Computed values

crystal, symmetry, functional, result
NiSiS, P213, PBE, volume of the conventional unit cell 169.9 Å³; number of formula units Z 4
MnFe3Pt3Ni, Pmm2, PBEsol, volume of the unit cell (8 atoms) 104.0 Å³
InGaAl4N5As, Cm, PBEsol, volume of the unit cell 311.0 Å³; number of atoms in the cell 24; volume per atom 12.96 Å³
YIn2SnSe4, P2/m, r²SCAN+rVV10, volume of the unit cell 215.0 Å³; number of formula units Z 1